Calculated properties

Task: estimate the r2SCAN+U result for TlNiInI$_6$ (space group P4/nbm, No. 125).
Answer: mass per unit volume 3.46 g/cm³ and energy above the convex hull of competing phases 224 meV atom⁻¹

As measured, IrTe2 (P-3m1) has a density of 10.3 g/cm³ (X-ray density).
Q: What does vdW-DF-cx give for 1T-IrTe$_2$?
A: The mass per unit volume is 10.32 g/cm³, the energy above the convex hull of competing phases is 27 meV atom⁻¹ and the D(E$_F$) is 0.58 per eV per atom.

Q: What does DFT-r2SCAN give for Ag2Pd2Al3 (space group Imm2)?
A: The mass per unit volume is 7.824 g/cm³, the mean NN distance is 2.619 Å, the length of lattice vector a is 3.124 Å, the cell parameter along the b axis is 3.443 Å, the c is 20.11 Å and the mean Ag–neighbor distance (12 nearest neighbors) is 2.856 Å.

Task: estimate the DFT-r2SCAN result for Gd2TiO5 (space group Pnma).
Answer: mass per unit volume 6.60 g/cm³, energy above the convex hull of competing phases -33 meV atom⁻¹ and cohesive energy E$_c$ 7.03 eV atom⁻¹

Q: What does r2SCAN+rVV10 give for amorphous Hf–La–O–N (25.1 at.% Hf, 15.4 at.% La, 31.5 at.% O and 27.9 at.% N) (remark: a learned potential made the glass)?
A: The dens. is 8.23 g/cm³.

Task: estimate the r2SCAN+D4 result for LaTe5 (space group Cmcm).
Answer: mass per unit volume 5.61 g/cm³, energy above the convex hull of competing phases 162 meV atom⁻¹ and D(E$_F$) 0.40 per eV per atom

Task: estimate the DFT-r2SCAN result for amorphous FeTaBC (atomic ratio Fe:Ta:B:C = 67:5:22:6) (remark: a learned potential made the glass).
Answer: dens. 8.00 g/cm³

Q: What does r2SCAN+rVV10 give for ordered InTe$_{0.75}$Se$_{0.25}$ (space group Pmn2$_1$, No. 31) (remark: elastically unstable)?
A: The mass per unit volume is 5.23 g/cm³.

Q: What does r2SCAN+rVV10 give for ordered ThCd$_{0.5}$Zn$_{0.5}$AsN (space group R3m, No. 160)?
A: The mass per unit volume is 8.55 g/cm³, the energy above the convex hull of competing phases is 33 meV atom⁻¹ and the cohesive energy E$_c$ is 5.20 eV atom⁻¹.

Q: What does DFT-r2SCAN give for ordered Ba$_{0.5}$Sr$_{1.5}$MgP$_2$ (space group Cm, No. 8)?
A: The mass per unit volume is 3.408 g/cm³, the mean NN distance is 2.793 Å, the length of lattice vector a is 16.30 Å, the cell parameter along the b axis is 4.353 Å, the c is 7.869 Å and the β (conventional cell) is 90.83 °.

Q: What does r2SCAN+rVV10 give for (NF3)(CF4) (space group R3m)?
A: The mass per unit volume is 2.11 g/cm³, the energy above the convex hull of competing phases is 13 meV atom⁻¹ and the cohesive energy E$_c$ is 3.42 eV atom⁻¹.

Task: estimate the DFT-r2SCAN result for MgVOsIr (space group Pmma, No. 51).
Answer: mass per unit volume 13.43 g/cm³, energy above the convex hull of competing phases -4 meV atom⁻¹, cohesive energy E$_c$ 5.81 eV atom⁻¹ and D(E$_F$) 0.19 per eV per atom

Q: What does DFT-r2SCAN give for Sc6FeCu5 (space group Immm)?
A: The mass per unit volume is 5.31 g/cm³, the energy above the convex hull of competing phases is 45 meV atom⁻¹, the cohesive energy E$_c$ is 4.23 eV atom⁻¹ and the D(E$_F$) is 0.72 per eV per atom.

Q: What does DFT-r2SCAN give for Cs$_4$HgGa$_2$SiTe$_8$ (space group Cc, No. 9)?
A: The mass per unit volume is 4.85 g/cm³, the energy above the convex hull of competing phases is 16 meV atom⁻¹ and the cohesive energy E$_c$ is 2.77 eV atom⁻¹.

Q: What does r2SCAN+D3(BJ) give for C$_5$Sb$_4$ (space group R3c, No. 161)?
A: The mass per unit volume is 5.790 g/cm³, the mean NN distance is 1.777 Å, the c is 13.91 Å and the mean distance between the Sb site and its first-shell neighbors is 2.140 Å.

Q: What does DFT-r2SCAN give for Pt$_8$Pb (space group P$\bar{3}$1m, No. 162)?
A: The mass per unit volume is 20.31 g/cm³, the energy above the convex hull of competing phases is 72 meV atom⁻¹, the cohesive energy E$_c$ is 5.36 eV atom⁻¹ and the D(E$_F$) is 1.25 per eV per atom.

Q: What does DFT-r2SCAN give for Heusler Co$_2$VAl?
A: The mass per unit volume is 6.95 g/cm³, the energy above the convex hull of competing phases is -81 meV atom⁻¹, the cohesive energy E$_c$ is 4.87 eV atom⁻¹ and the D(E$_F$) is 0.28 per eV per atom.

Task: estimate the r2SCAN+rVV10 result for AsS$_2$ (space group P2$_1$, No. 4).
Answer: mass per unit volume 3.39 g/cm³, energy above the convex hull of competing phases 18 meV atom⁻¹ and cohesive energy E$_c$ 3.20 eV atom⁻¹

Task: estimate the r2SCAN+rVV10 result for amorphous GeTeSe (atomic ratio Ge:Te:Se = 5:88:7) (remark: a learned potential made the glass).
Answer: dens. 5.63 g/cm³

Experimentally, Fe (Fm-3m) has a density of 7.65 g/cm³ (γ, fcc, high-temperature phase) and a cohesive energy of 95.2 kcal/mol, or 4.13 eV per atom (γ, standard sublimation enthalpy).
Q: What does DFT-r2SCAN give for fcc Fe (space group Fm$\bar{3}$m, No. 225)?
A: The mass per unit volume is 7.64 g/cm³, the energy above the convex hull of competing phases is 102 meV atom⁻¹, the cohesive energy E$_c$ is 4.56 eV atom⁻¹ and the D(E$_F$) is 0.76 per eV per atom.

Task: estimate the DFT-r2SCAN result for AuGe(PO$_4$)$_2$ (space group C2/m, No. 12).
Answer: mass per unit volume 5.29 g/cm³

Task: estimate the DFT-r2SCAN result for Ti$_2$Mo$_4$Si$_5$ (space group Ibam, No. 72).
Answer: mass per unit volume 6.48 g/cm³, energy above the convex hull of competing phases 4 meV atom⁻¹, cohesive energy E$_c$ 5.59 eV atom⁻¹ and D(E$_F$) 0.56 per eV per atom

When Ca3(PO4)2 (β, R3c) is measured, the density is 3.14 g/cm³.
Task: estimate the DFT-r2SCAN result for Ca$_3$(PO$_4$)$_2$ (space group Amm2, No. 38).
Answer: mass per unit volume 2.94 g/cm³

Task: estimate the DFT-PBEsol result for Rb$_3$Zr$_2$I$_7$ (space group C2/c, No. 15).
Answer: mass per unit volume 4.63 g/cm³ and energy above the convex hull of competing phases 32 meV atom⁻¹